Q: What does PET-OMat-S (machine-learned potential) give for C3Mo2W (P-6m2)?
A: The volume of the unit cell is 62.75 Å³, the number of formula units Z is 1 and the volume per atom is 10.46 Å³.

Q: What does DFT (PBEsol) give for ordered Si0.5Ge0.25Sn0.25 (Fmm2)?
A: The unit cell volume (16 atoms) is 404.2 Å³.

Task: estimate the DFT (PBEsol) result for CuMoNbZr (F-43m).
Answer: unit cell volume 264.0 Å³, number of atoms in the cell 16 and volume per atom 16.50 Å³

Task: estimate the DFT (PBEsol) result for CuPt3 (R-3m).
Answer: unit cell volume (hexagonal axes, 12 atoms) 170.9 Å³

Task: estimate the r2SCAN meta-GGA result for Au2AsPSe8 (C2).
Answer: cell volume V 661.3 Å³ and number of atoms in the cell 24

Task: estimate the DFT (PBE) result for LuMn6Al6 (Immm).
Answer: conventional cell volume (Z = 2) 372.3 Å³

Task: estimate the r2SCAN meta-GGA result for Ag4Zn2Zr3 (Cccm).
Answer: unit cell volume 644.4 Å³, number of atoms in the cell 36 and volume per atom 17.90 Å³

Task: estimate the DFT (PBE) result for NSn (Fm-3m).
Answer: volume of the unit cell 120.7 Å³ and number of formula units Z 4